Computed values

DFT-r2SCAN gives Ca<sub>2</sub>AgBiS<sub>4</sub> (Fmm2, No. 42) a highest LO frequency of the IR-active modes of 302 1/cm.
DFT-r2SCAN predicts that SrGa<sub>2</sub>O<sub>4</sub> (P2<sub>1</sub>/c, No. 14) has a highest LO frequency of the IR-active modes of 804 1/cm.
r2SCAN and r2SCAN+rVV10 gives ZrSnS<sub>3</sub> (Pnma, No. 62) a highest LO frequency of the IR-active modes of 339 1/cm.
DFT-r2SCAN predicts that KNa<sub>3</sub>WO<sub>5</sub> (C2/m, No. 12) has a highest LO frequency of the IR-active modes of 858 1/cm.
DFT-r2SCAN gives Y3CuSiSe7 (P63) a highest LO frequency of the IR-active modes of 450 1/cm.
r2SCAN+U and HSE06 gives ZnAlVO<sub>4</sub> (Imma, No. 74) a highest LO frequency of the IR-active modes of 769 1/cm.
DFT-r2SCAN gives KCd(CO<sub>3</sub>)F (P-6c2, No. 188) a highest LO frequency of the IR-active modes of 1526 1/cm.
DFT-r2SCAN predicts that CaBi<sub>4</sub>O<sub>9</sub> (P2/c, No. 13) has a highest LO frequency of the IR-active modes of 631 1/cm.
DFT-r2SCAN gives ordered Mg<sub>0.75</sub>Hg<sub>0.25</sub>O (Cmmm, No. 65) a highest LO frequency of the IR-active modes of 639 1/cm.
r2SCAN and r2SCAN+rVV10 predicts that ZnC<sub>4</sub>N<sub>6</sub> (Pnma, No. 62) (remark: has imaginary modes) has a highest LO frequency of the IR-active modes of 2369 1/cm.
r2SCAN and r2SCAN+rVV10 predicts that C<sub>8</sub>H<sub>6</sub>O<sub>5</sub>Zn (C2/c, No. 15) has a highest LO frequency of the IR-active modes of 3360 1/cm.
DFT-r2SCAN predicts that SrPtF6 (P-31c) has a highest LO frequency of the IR-active modes of 635 1/cm.
DFT-r2SCAN gives ZrNiGe half-Heusler a highest LO frequency of the IR-active modes of 279 1/cm.
DFT-r2SCAN predicts that Sr<sub>4</sub>Ti<sub>5</sub>Si<sub>4</sub>O<sub>22</sub> (C2/m, No. 12) has a highest LO frequency of the IR-active modes of 1147 1/cm.
PBEsol+U gives EuIr<sub>4</sub>In<sub>2</sub>Ge<sub>4</sub> (I-42m, No. 121) a highest LO frequency of the IR-active modes of 324 1/cm.
DFT-r2SCAN gives Sr<sub>2</sub>Pb (Pnma, No. 62) a highest LO frequency of the IR-active modes of 126 1/cm.
r2SCAN+rVV10 and HSE06 predicts that C<sub>14</sub>H<sub>14</sub>CoN<sub>8</sub>O<sub>2</sub> (P2<sub>1</sub>/c, No. 14) has a highest LO frequency of the IR-active modes of 3220 1/cm.
r2SCAN+U and HSE06 gives MgMn2O4 (I41/amd) a highest LO frequency of the IR-active modes of 754 1/cm.
DFT-r2SCAN gives Li<sub>2</sub>Ga<sub>2</sub>GeS<sub>6</sub> (Fdd2, No. 43) a highest LO frequency of the IR-active modes of 426 1/cm.
PBEsol+U gives EuCrO<sub>4</sub> (I4<sub>1</sub>/amd, No. 141) a highest LO frequency of the IR-active modes of 985 1/cm.
DFT-r2SCAN predicts that ordered Cd<sub>0.2</sub>Zn<sub>0.8</sub>Se (R3m, No. 160) has a highest LO frequency of the IR-active modes of 245 1/cm.
r2SCAN and r2SCAN+rVV10 predicts that ordered Sr<sub>0.2</sub>Ca<sub>0.8</sub>Se (C2/m, No. 12) has a highest LO frequency of the IR-active modes of 260 1/cm.
r2SCAN and r2SCAN+rVV10 gives Pb<sub>2</sub>PdBr<sub>6</sub> (P2<sub>1</sub>/c, No. 14) a highest LO frequency of the IR-active modes of 250 1/cm.
r2SCAN+U and HSE06 predicts that BaTaV<sub>2</sub>O<sub>8</sub> (P1, No. 1) has a highest LO frequency of the IR-active modes of 984 1/cm.
DFT-r2SCAN gives Ba<sub>5</sub>Dy<sub>8</sub>Zn<sub>4</sub>O<sub>21</sub> (I4/m, No. 87) a highest LO frequency of the IR-active modes of 602 1/cm.
r2SCAN+U and HSE06 gives marinite Li<sub>2</sub>Fe(SO<sub>4</sub>)<sub>2</sub> a highest LO frequency of the IR-active modes of 1249 1/cm.
r2SCAN+U and HSE06 predicts that Y<sub>3</sub>Fe<sub>2</sub>Ga<sub>3</sub>O<sub>12</sub> garnet has a highest LO frequency of the IR-active modes of 715 1/cm.